Simulation summary

According to r2SCAN+rVV10 shifted to the HSE06 gap, Tl2CaBr4 [Pbam, no. 55] has a direct absorption onset at α = 1 μm⁻¹ of 3.77 eV, a computed absorption onset energy minus bandgap of 0.05 eV, a direct absorption onset at α = 10 μm⁻¹ of 4.56 eV, a direct absorption coefficient at 589 nm of 0.00 per μm and a maximum theoretical PV efficiency for a 0.5-micrometer-thick absorber (direct absorption only) of 0.3 %. According to r2SCAN shifted to the HSE06 gap, suolunite (Ca2Si2O5(OH)2·H2O) has a direct absorption onset at α = 1 μm⁻¹ of 7.46 eV, a computed absorption onset energy minus bandgap of 0.39 eV, a direct absorption onset at α = 10 μm⁻¹ of 8.47 eV, a direct absorption coefficient at 589 nm of 0.00 per μm and a maximum theoretical PV efficiency for a 0.5-micrometer-thick absorber (direct absorption only) of 0.0 %.